{"compound": "Cu2In2Te3S", "space_group": "C2", "system": "(20-1) facet, Te termination above In, Te and In, from the bulk band edges", "method": "r2SCAN+rVV10", "surface ionization energy [eV]": 4.82}
{"compound": "Hf3SiO8", "space_group": "I-42m", "system": "(112) facet, 3 O termination above O and Hf3Si, from the bulk band edges", "method": "r2SCAN meta-GGA", "surface ionization energy [eV]": 8.58}